Simulation summary

Y12Cu5In (space group Immm) by r2SCAN => energy above hull (E_hull) 10 meV atom⁻¹, cohesive energy Ec 4.18 eV per atom, electronic density of states at the Fermi level N(EF) 0.76 per eV per atom, γ_band 32.2 mJ/(mol K²), theoretical density 5.32 g/cc